Calculated properties

formula, space group, theory, remark, result
trigonal MgZn2Sb2, "P-3m1, No. 164", PET-OMat-S (machine-learned potential), -, unit cell volume (5 atoms) 120.8 Å³
Heusler Co2FeGe, Fm-3m, r²SCAN, -, unit cell volume (16 atoms) 185.3 Å³; volume per atom 11.58 Å³
tetragonal CaSi2Sb, "P4/nmm, No. 129", r²SCAN, -, unit cell volume (Z = 2) 193.4 Å³
triclinic Cs2NiAlMo4O16, "P-1, No. 2", r2SCAN+U, -, unit cell volume 419.5 Å³; number of atoms in the cell 24; volume per atom 17.48 Å³
orthorhombic Hf2NiSi3, "Fmmm, No. 69", optPBE-vdW, -, unit cell volume 756.9 Å³; number of atoms in the cell 48
monoclinic NiPd3Ti4, "Cm, No. 8", MACE-MPA-0 (machine-learned potential), doubtful, unit cell volume (Z = 2) 241.4 Å³
orthorhombic CdGe2O5, "Cmcm, No. 63", HSE06, -, unit cell volume 376.3 Å³; number of atoms in the cell 32
brownmillerite-type Ca2MnAlO5, -, r²SCAN, -, unit cell volume (36 atoms) 428.8 Å³
tetragonal ordered ZnS0.75Se0.25, "I4/mmm, No. 139", HSE06, -, unit cell volume 272.3 Å³; number of atoms in the cell 16; volume per atom 17.02 Å³
cubic Te, "Pm-3m, No. 221", PBE+D3(BJ), -, unit cell volume 31.39 Å³; number of atoms in the cell 1
cubic NaSr4Ta3O12, "Im-3m, No. 229", r²SCAN, -, unit cell volume 536.1 Å³; number of formula units Z 2
hexagonal La3RuAl3Sn2, "P-62m, No. 189", r²SCAN, -, unit cell volume (Z = 1) 223.5 Å³
Zn3Hg5S8, Pm, HSE06, -, unit cell volume 377.4 Å³; number of atoms in the cell 16
monoclinic Sb2As2Se5I2, "P2, No. 3", r2SCAN+rVV10, -, unit cell volume 345.0 Å³; number of formula units Z 1; volume per atom 31.36 Å³
orthorhombic MgZrPd2, "Cmmm, No. 65", PBEsol, -, unit cell volume 270.1 Å³; number of atoms in the cell 16
tetragonal SrPbBr4, "P4/nmm, No. 129", vdW-DF-C09, -, unit cell volume (Z = 2) 359.7 Å³
tetragonal ScZr2Rh2, "I4/mmm, No. 139", r²SCAN, -, unit cell volume 182.1 Å³; number of formula units Z 2; volume per atom 18.21 Å³
orthorhombic CsCuO, "Cmcm, No. 63", r²SCAN, -, unit cell volume (Z = 4) 313.0 Å³
simple cubic Ge, "Pm-3m, No. 221", GFN1-xTB (tight binding), -, unit cell volume 19.81 Å³; number of atoms in the cell 1
CdSe, P3221, PBE+D3(BJ), -, unit cell volume (Z = 3) 145.9 Å³; volume per atom 24.31 Å³
Rh, -, revTPSS, -, unit cell volume (4 atoms) 54.12 Å³
rhombohedral Ta3V3Si2, "R32, No. 155", PET-OMat-S (machine-learned potential), -, "unit cell volume (hexagonal axes, 24 atoms) 358.9 Å³"
orthorhombic GdCrS3, "Pnma, No. 62", r²SCAN, -, unit cell volume 368.8 Å³; number of formula units Z 4
orthorhombic Mg3Pd3Zn2, "Immm, No. 71", r2SCAN+rVV10, -, unit cell volume (Z = 2) 242.6 Å³
LiTi16Ta5C14O9, Cm, r²SCAN, -, unit cell volume 971.1 Å³; number of formula units Z 2; volume per atom 10.79 Å³
hexagonal SrGa2, "P6/mmm, No. 191", r2SCAN+SOC, -, unit cell volume (3 atoms) 77.00 Å³
epsilon-InSe, P-6m2, PET-MAD-S 1.6+D3(BJ) (machine-learned potential), -, unit cell volume 234.0 Å³; number of atoms in the cell 8
trigonal SrNiTeO6, "P312, No. 149", PBEsol, -, unit cell volume (Z = 1) 118.2 Å³
SrLaAsTe, P4/nmm, r2SCAN+rVV10, -, unit cell volume 263.1 Å³; number of atoms in the cell 8; volume per atom 32.89 Å³
tetragonal Cs3TiF7, "P4/mbm, No. 127", PET-MAD-S 1.6 (machine-learned potential), -, unit cell volume 443.6 Å³; number of formula units Z 2; volume per atom 20.16 Å³
rhombohedral BiSbTe3, "R3m, No. 160", PET-OMat-S+D3(BJ) (machine-learned potential), -, unit cell volume (hexagonal axes) 493.5 Å³; number of atoms in the cell 15
Li6Cu4Be5Sn4SiS20, I-4, r2SCANh, -, unit cell volume (Z = 2) 1490 Å³; volume per atom 18.62 Å³